We ran r²SCAN on Ge2NdNi (Cmcm, orthorhombic) and found that its root-mean-square Fermi velocity is 5.65 10⁵ m/s and its ratio of the middle to the lowest plasma frequency is 1.4.
We ran r²SCAN on As3Sb4Sn (R3m, rhombohedral) and found that its root-mean-square Fermi velocity is 6.30 10⁵ m/s.
When Al4Co (Cmmm, orthorhombic) is calculated with r²SCAN, the root-mean-square Fermi velocity is 7.83 10⁵ m/s, the plasma frequency along a is 5.84 eV, the plasma frequency along b is 3.62 eV and the plasma frequency along c is 4.31 eV.
When MnRh2Sb (I4/mmm, tetragonal) is calculated with r²SCAN, the root-mean-square Fermi velocity is 7.39 10⁵ m/s, the plasma frequency along a is 4.09 eV, the plasma frequency along b is 4.09 eV and the plasma frequency along c is 7.47 eV.
We ran r²SCAN on Ni9ScU2 (R3m, rhombohedral) and found that its root-mean-square Fermi velocity is 0.89 10⁵ m/s, its plasma frequency along a is 1.07 eV, its plasma frequency along b is 1.07 eV and its plasma frequency along c is 1.02 eV.
When Ba2Bi2CsO7 (I4/mmm, tetragonal) is calculated with r²SCAN, the root-mean-square Fermi velocity is 5.62 10⁵ m/s, the plasma frequency along a is 2.65 eV, the plasma frequency along b is 2.65 eV and the plasma frequency along c is 0.41 eV.
We ran r²SCAN on indium monosulfide (InS) (Fm-3m, cubic) and found that its root-mean-square Fermi velocity is 8.17 10⁵ m/s, its plasma frequency along a is 6.36 eV, its plasma frequency along b is 6.36 eV and its plasma frequency along c is 6.36 eV.